Computed values

LDA (VWN) run on FeNi₂MgN [P4/mmm, tetragonal] (remark: another spin order may be lower) finished: magnetic moment = 1.45 μB/formula unit
r2SCAN+U run on Na2Co5O10 [P-1] finished: magnetic moment = 0.00 μB/formula unit
PBE run on L21 Ni₂FeGa finished: magnetic moment = 3.35 μB/formula unit
PBEsol run on ScHg4H3 [P3m1] finished: magnetic moment = 0.00 μB/formula unit